Cu2ZnICl3 [Cm]
functional: DFT-HSE06
mixing energy relative to Cu₂ZnI₄ and Cu₂ZnCl₄ in the P-42m structure: 7.930 meV per atom